r2SCAN gives CaC2-type yttrium dicarbide (absolute temperature 300 K) a third- to second-order force ratio F3/F2 in percent at classical thermal displacements of 18.
r²SCAN+rVV10 shifted to the HSE06 gap gives C13H9AgN4O3 [Cc] a RI at 589 nm (10° from the c axis) of 1.69, a refractive index (589 nm, nearly ⊥ bc plane) of 2.04 and a refractive index at 589 nm for light polarized along b of 2.36.